DFT results

[r2SCAN] yttrium zirconium niobium nitride Y3Zr2NbN6 in #12: reflectivity at 450 nm = 17 %, reflectivity at 550 nm = 59 %, reflectivity at 633 nm = 74 %, reflectivity at 650 nm = 75 %
[r2SCAN] Ce-Ir compound CeIr5 in #191: reflectivity at 450 nm = 63 %, reflectivity at 550 nm = 66 %, reflectivity at 633 nm = 71 %, reflectivity at 650 nm = 72 %